DFT results

Within DFT-r2SCAN, RuTiSi (Pnma) is found to have an energy above hull of 55 meV/atom, a cohesive energy of 6.09 eV/atom, a states at Fermi level of 0.22 per eV per atom, an unenhanced Sommerfeld coefficient of 1.59 mJ/(mol K²) and a density of 6.79 g/cm³. TaCoSe₂ (P2₁/c) was studied in r²SCAN+rVV10, where its energy above hull equals 137 meV/atom, its cohesive energy equals 5.25 eV/atom, its states at Fermi level equals 0.10 per eV per atom, its unenhanced Sommerfeld coefficient equals 0.96 mJ/(mol K²), its density equals 8.50 g/cm³ and its formation energy with spin-orbit coupling equals -0.566 eV/atom.